First-principles data

According to MACE-MPA-0 (machine-learned potential), Ni8Al3B (P422) has a cell volume V (12 atoms) of 138.1 Å³ and a volume per atom of 11.51 Å³.
According to DFT-PBE, YCuNi4 (Cmmm) has a cell volume V (Z = 2) of 166.1 Å³ and a volume per atom of 13.84 Å³.
At the DFT (r2SCAN) level, rock-salt PbS shows a cell volume V (Z = 4) of 213.2 Å³ and a volume per atom of 26.64 Å³.
According to DFT (r2SCAN), HgSnSe (P3m1) has a cell volume V (Z = 1) of 87.39 Å³.